First-principles data

HSE06+D3 run on S (Cmcm, #63) finished: longest distance from S to its first shell of neighbours = 1.861 Å
rev-vdW-DF2 run on PdS2O5 (C2/c, #15), +1.2% biaxial strain in the (010) plane finished: longest distance from S to its first shell of neighbours = 1.700 Å, strain normal to the (010) plane = -1.442 %